| crystal | space group | functional | result |
|---|---|---|---|
| HfSnO4 | Cmmm | r2SCAN meta-GGA | pressure derivative of the band gap 37.0 meV/GPa; computed hydrostatic deformation potential of the gap (dE_g/dlnV) -7.89 eV; computed change in the smallest direct energy gap per unit volumetric strain -7.89 eV; hydrostatic bulk modulus 214 GPa |
| Ba2YAg5S6 | C2/m | r2SCAN meta-GGA | V_zz at the Ba nucleus 2.64 ×10²¹ V/m²; EFG asymmetry parameter η at the Ba site 0.28; magnitude of C_Q(Ba) 15.1 MHz; frequency of the uppermost Ba NQR line 7.63 MHz; V_zz at the Y nucleus 2.72 ×10²¹ V/m²; EFG asymmetry parameter η at the Y site 0.43 |
| BiScWO6 | P-31c | r2SCAN meta-GGA | computed smallest direct gap including spin–orbit coupling (SOC) 2.00 eV |
| Sc3B4C | C2/m | the RPA on formation and cohesion (on r2SCAN's orbitals) | RPA-calculated E_form -0.78 eV atom⁻¹; RPA cohesive energy 5.94 eV atom⁻¹ |